DFT results

Calculations on MgZnGe [P4/nmm] with r²SCAN yield an unscreened free-electron (Drude) plasma energy of 4.21 eV, an unscreened plasma energy (minimum over polarisation directions) of 3.24 eV, a ħω of the lowest plasmon of 14.36 eV, an αs (opaque sample) of 49 %, a visible light transmittance of a 10 nm film of 14 % and a width of the hyperbolic region of 0.00 eV.

With LDA, we obtain for Cu2HgSiSe2Te2 [C2] (remark: doubtful: differences from other cells or methods may come from unequal k-meshes, smearings or other settings) a lowest q = 0 optical phonon frequency ν_opt (minus sign if imaginary) of 38.49 cm^-1.

Calculations on Ti3As4 [Pnma] with r²SCAN yield a density of states within about 0.4 eV of the Fermi energy of 0.513 states/eV per atom.

With PBE0, we obtain for a zirconium vacancy next to substitutional tantalum on the hafnium site (V(Zr)–Ta(Hf)) in ordered Hf0.5Zr0.5O2 [Pc] (an ordered alloy) (remark: some electrons of Ta_Hf–v_Zr(-7) may be the host's own; Ta_Hf–v_Zr(-7) may not be converged; Ta_Hf–v_Zr can rearrange into a lower defect) a (4-/7-) transition level above the valence band of 5.96 eV.

With r²SCAN, we obtain for the 119Sn Mössbauer spectrum of Sc4SnAsTe2 [P2/m] an isomer shift (IS) at the Sn site relative to CaSnO3 or SnO2 of 1.92 mm/s, a quadrupole splitting ΔEQ of Sn of 0.14 mm/s, an EFG tensor eigenvalue Vzz for Sn of -1.72 ×10²¹ V/m² and an electric field gradient asymmetry η at the tin nucleus of 0.12.

With r2SCAN+rVV10, we obtain for Fr2RbTaPo4 [I-42m] (remark: One compound that might be among its lowest competing phases, Ta21Po13 (structure by analogy, space group P6mm, with 136 atoms in its primitive cell), went uncalculated, so the energy above the hull may be too low) a hull distance of 27 meV atom⁻¹.

Calculations on Sc3N2S [P-3m1] with r²SCAN yield a per-atom electron population of the occupied Sc(3d) states of 1.5, an EF-referenced center of mass of the occupied Sc 3d partial DOS of -3.85 eV, a per-atom electron population of the occupied N(2p) states of 4.3, an EF-referenced center of mass of the occupied N 2p partial DOS of -4.24 eV, a per-atom electron population of the occupied S(3p) states of 4.8 and an EF-referenced center of mass of the occupied S 3p partial DOS of -5.01 eV.

With r²SCAN, we obtain for Ca4Pt4Si3 [C2/c] an average QTAIM charge of Ca of 1.39 e, an average QTAIM charge of Pt of -1.66 e and an average QTAIM charge of Si of 0.36 e.

With r2SCAN+D3(BJ)-ATM, we obtain for BeZnTeSe [Pmc21] an effective mass of electrons of 0.32 mₑ.

Calculations on a potassium self-interstitial (K(i)) in antifluorite K2Te (in the growth that favours it most) with r2SCAN+rVV10 with HSE06 band edges yield a formation energy (EF = Eg/2) of -0.79 eV.

Experimentally, MoF5 (C2/m) has a formation enthalpy of -2.3966 eV/atom (monoclinic, 298 K). With vdW-DF-cx, we obtain for MoF5 [C2/m] a formation energy per atom of -2.5 eV per atom.

Calculations on substitutional iron on the titanium site (Fe(Ti)) in anatase (TiO2) (in the growth that favours it most) with r2SCAN with HSE06 band edges (remark: further charges may be stable) yield a formation energy (EF = Eg/2) of 1.05 eV.